Computed values

Crystal; Space group; Theory; Remark; Result
Cs4TlSbCl12; I41/amd, tetragonal; r2SCAN+rVV10; -; "elastic constant C11 21.5 GPa; elastic constant C12 10.9 GPa; elastic constant C13 11.2 GPa; elastic constant C33 23.6 GPa; elastic constant C44 10.4 GPa; elastic constant C66 10.4 GPa"
Zr6IrPt; I4/mmm, tetragonal; r2SCAN meta-GGA; -; "elastic constant C11 200 GPa; elastic constant C12 114 GPa; elastic constant C13 94.3 GPa; elastic constant C33 151 GPa; elastic constant C44 69.2 GPa; elastic constant C66 56.8 GPa"
wolframite-type MgMoO4; -; r2SCAN meta-GGA; elastically unstable; "elastic constant C44 52.0 GPa; elastic constant C55 89.3 GPa; elastic constant C66 23.9 GPa; elastic constant C15 10.5 GPa; elastic constant C25 -6.6 GPa; elastic constant C35 22.4 GPa"
Cr9FeB6; I4/m, tetragonal; r2SCAN meta-GGA; -; "elastic constant C11 515 GPa; elastic constant C12 81.3 GPa; elastic constant C13 132 GPa; elastic constant C33 435 GPa; elastic constant C44 215 GPa; elastic constant C66 199 GPa"
Sc2V3O8; P-1, triclinic; r2SCAN+U; -; "elastic constant C45 2.4 GPa; elastic constant C46 11.7 GPa; elastic constant C56 -2.8 GPa"
Sr3SbBO3; P63/mmc; r2SCAN meta-GGA; -; "elastic constant C11 129 GPa; elastic constant C12 37.4 GPa; elastic constant C13 27.9 GPa; elastic constant C33 85.5 GPa; elastic constant C44 33.5 GPa"
SbO2F; Cc, monoclinic; r2SCAN meta-GGA; -; elastic constant C46 -43.5 GPa
C14H18CdO12S2; P-1; r2SCAN+rVV10; -; "elastic constant C44 9.1 GPa; elastic constant C55 10.2 GPa; elastic constant C66 6.6 GPa; elastic constant C14 -5.0 GPa; elastic constant C15 8.0 GPa; elastic constant C16 -0.3 GPa"
Ca2LaAg; P4mm; r2SCAN meta-GGA; -; "elastic constant C11 48.9 GPa; elastic constant C12 14.0 GPa; elastic constant C13 18.6 GPa; elastic constant C33 35.0 GPa; elastic constant C44 17.5 GPa; elastic constant C66 13.0 GPa"
Hf2Pt3Au; P4mm, tetragonal; r2SCAN meta-GGA; -; "elastic constant C11 259 GPa; elastic constant C12 185 GPa; elastic constant C13 146 GPa; elastic constant C33 333 GPa; elastic constant C44 76.9 GPa; elastic constant C66 128 GPa"
BaPtSn; C2/m, monoclinic; r2SCAN meta-GGA; -; elastic constant C46 5.8 GPa
SrVSi2O7; Cmcm; r2SCAN+U; -; "elastic constant C44 35.4 GPa; elastic constant C55 79.4 GPa; elastic constant C66 23.3 GPa"
YScO2S; P21/m, monoclinic; r2SCAN meta-GGA; -; "elastic constant C11 108 GPa; elastic constant C12 40.1 GPa; elastic constant C13 67.8 GPa; elastic constant C22 198 GPa; elastic constant C23 72.6 GPa; elastic constant C33 223 GPa"
ZrPd2Au6; C2/m; r2SCAN meta-GGA; -; "elastic constant C11 191 GPa; elastic constant C12 145 GPa; elastic constant C13 131 GPa; elastic constant C22 201 GPa; elastic constant C23 140 GPa; elastic constant C33 194 GPa"
Mn2Ir; Pnma, orthorhombic; r2SCAN meta-GGA; -; "elastic constant C11 341 GPa; elastic constant C12 108 GPa; elastic constant C13 38.9 GPa; elastic constant C22 233 GPa; elastic constant C23 109 GPa; elastic constant C33 336 GPa"
Ta6WFe5; Cmmm, orthorhombic; r2SCAN meta-GGA; -; "elastic constant C44 84.5 GPa; elastic constant C55 81.8 GPa; elastic constant C66 94.7 GPa"